YbIrF6 [Fm-3m] by DFT-HSE06 → sizes of the largest moments within atomic spheres (Yb) 0.99 μB
KPbPtBr6 [P1] by DFT-HSE06 → sizes of the largest moments within atomic spheres (Pt) 0.51 μB, sizes of the largest moments within atomic spheres (Br) 0.16 μB
Li2HgAlF8 [Cmmm] by DFT-HSE06 → sizes of the largest moments within atomic spheres (Hg) 0.33 μB, sizes of the largest moments within atomic spheres (F) 0.18 μB
MnZrSnO6 [P42nm] by DFT-HSE06 → sizes of the largest moments within atomic spheres (Mn) 2.67 μB